When NaLaZr2O6 in P4/mmm is calculated with DFT-LDA, the conventional cell volume is 134.7 Å³ and the number of atoms in the cell is 10.
When Pd2HgTe3 in P-3m1 is calculated with DFT (r2SCAN), the volume of the unit cell is 303.4 Å³ and the number of formula units Z is 2.
When Ca3Ir2B in C2/c is calculated with DFT (PBEsol), the conventional cell volume is 513.4 Å³ and the number of atoms in the cell is 24.
We ran DFT (r2SCAN) on V6Mn2Al in C2/m and found that its cell volume V is 238.9 Å³, its number of atoms in the cell is 18 and its volume per atom is 13.27 Å³.
We ran HSEsol on Sc4AsP2Se in P4/mmm and found that its cell volume V is 151.2 Å³ and its number of formula units Z is 1.
When Fe5Ga3 in Cmmm is calculated with DFT (r2SCAN), the cell volume (16 atoms) is 203.4 Å³.
When NiTlSe in C2/m is calculated with DFT (PBEsol), the volume of the conventional unit cell is 252.6 Å³ and the number of formula units Z is 4.
We ran r2SCAN+D4 on LiPH2Se2 in C2/m and found that its unit cell volume (Z = 4) is 441.1 Å³ and its volume per atom is 18.38 Å³.
When PrZnSbO in P4/nmm is calculated with DFT (r2SCAN) (remark: doubtful: the cell isn't fully relaxed), the cell volume V (Z = 2) is 168.5 Å³.
We ran DFT (r2SCAN) on Cr2AlC MAX phase and found that its cell volume V (Z = 2) is 90.16 Å³.
We ran DFT (r2SCAN) on CuHg2AlS4 in I-42m and found that its cell volume is 349.8 Å³ and its number of formula units Z is 2.
We ran SevenNet-l3i5 (machine-learned potential) on Ba2RuPbO6 in P4/mmm and found that its unit cell volume (Z = 1) is 150.9 Å³.
We ran r2SCAN+rVV10 on Na2HPO3·5H2O in Pmn21 and found that its unit cell volume (Z = 2) is 406.1 Å³.
We ran DFT (PBEsol) on Al2AsSb in Pmm2 and found that its volume of the unit cell is 311.6 Å³, its number of atoms in the cell is 12 and its volume per atom is 25.97 Å³.
We ran HSE12s+SOC on BaAlAu2Zn in I-4m2 and found that its volume of the unit cell is 232.0 Å³ and its number of atoms in the cell is 10.
When SrNiIrSi2 in I-4m2 is calculated with DFT (r2SCAN), the volume of the conventional unit cell (10 atoms) is 173.5 Å³.
We ran DFT (PBEsol) on Mg3CdO4 in Pm and found that its cell volume V (8 atoms) is 103.2 Å³ and its volume per atom is 12.90 Å³.
We ran DFT (PBEsol) on Fe2Au6Cu in C2/m and found that its unit cell volume (18 atoms) is 277.1 Å³.
When LaScPt2 in Cmcm is calculated with DFT (r2SCAN), the cell volume (Z = 4) is 341.8 Å³.
We ran r2SCAN+D4 on Ag2SeCl6 in R-3 and found that its unit cell volume (hexagonal axes, Z = 3) is 637.2 Å³ and its volume per atom is 23.60 Å³.
We ran DFT (r2SCAN) on perovskite LaNiO3 in R-3c and found that its conventional cell volume (hexagonal axes, Z = 6) is 337.8 Å³ and its volume per atom is 11.26 Å³.
We ran MACE-MPA-0 (machine-learned potential) on CuAsS2 in R3m and found that its unit cell volume (hexagonal axes) is 261.9 Å³ and its number of atoms in the cell is 12.
We ran PET-MAD-S 1.6 (machine-learned potential) on CrSi2-type TaGe2 and found that its conventional cell volume (9 atoms) is 143.3 Å³.
We ran vdW-DF2 on In3GaN2As2 in Amm2 and found that its unit-cell volume is 362.5 Å³ and its number of formula units Z is 2.
We ran PET-OMat-S (machine-learned potential) on V2TaCrC4 in C2/m and found that its volume of the conventional unit cell (Z = 2) is 153.1 Å³.
We ran AM05 on Zr2ZnAl in I4/mmm and found that its conventional cell volume is 145.8 Å³ and its number of atoms in the cell is 8.
When VCr2Si6 in C222 is calculated with DFT (PBE), the unit cell volume (Z = 2) is 219.4 Å³.
When CaAgCd in Pnma is calculated with DFT (PBEsol), the cell volume is 280.3 Å³ and the number of formula units Z is 4.
We ran r2SCAN+D4 on LaLuCu2O2Se2 in P4mm and found that its unit cell volume (8 atoms) is 134.0 Å³.
When SrEuSn2O6 in Cmmm is calculated with DFT (r2SCAN), the unit cell volume (Z = 2) is 267.4 Å³.
We ran DFT (PBEsol) on Al2B3N4Sb in Imm2 and found that its unit-cell volume (Z = 2) is 210.3 Å³.
When KScTi2O6 in Amm2 is calculated with SevenNet-l3i5 (machine-learned potential), the unit-cell volume (Z = 2) is 247.1 Å³.